Calculated properties

When a tetragonal Cu6GeIn(113) slab [P4/mmm, tetragonal] is calculated with r2SCAN, the work function φ is 4.57 eV.
We ran r²SCAN+rVV10 on trigonal STe2Y3 [P-3m1, trigonal] and found that its net spin moment is 0.00 μB per atom.
When tetragonal Cu4NiS4 [I-42m, tetragonal] is calculated with r2SCAN, the density of states at the Fermi level is 0.60 per eV per atom.
We ran r2SCAN on monoclinic LuO6Y3 [C2, monoclinic] (remark: signs depend on the cell's orientation) and found that its e14 coefficient is 0.01 C/m2, its e16 coefficient is 0.02 C/m2, its e21 coefficient is 0.02 C/m2, its e22 coefficient is 0.03 C/m2, its e23 coefficient is 0.06 C/m2 and its e25 coefficient is 0.00 C/m2.
When hexagonal AgAl3Ca3Ge2 [P-62m, hexagonal] is calculated with r2SCAN, the ΔHf is -0.55 eV per atom.
When the Mg_Al defect in orthorhombic silver aluminate [Pna21, orthorhombic] (μi fixed by the host's decomposition phases) is calculated with r²SCAN with HSE06 band edges (remark: further charges may be stable), the E_form at the VBM (q = 0) is 1.48 eV and the E_form at the VBM (q = -1) is 2.78 eV.
We ran PBEsol on cubic calcium manganite [Pm-3m, cubic] (remark: not the ground state) and found that its density of states N(E) averaged over approximately EF ± 0.2 eV is 0.432 states/eV per atom, its spin polarisation in the vicinity of the Fermi level is 97.92 % and its highest spin moment of any atom is 2.398 μB. When CaMnO3 (perovskite, Pnma) is measured, the ordered moment is 2.7 μB (for Mn, 97% of Mn as Mn4+).
When orthorhombic CoFeO5P [Pnma, orthorhombic] is calculated with r²SCAN+U, the EFG Vzz (Co) is -9.48 ×10²¹ V/m², the ηQ(Co) is 0.28, the magnitude of the Co quadrupole coupling constant is 96.3 MHz, the highest-frequency Co NQR line is 20.5 MHz, the EFG Vzz (Fe) is -7.99 ×10²¹ V/m² and the ηQ(Fe) is 0.18.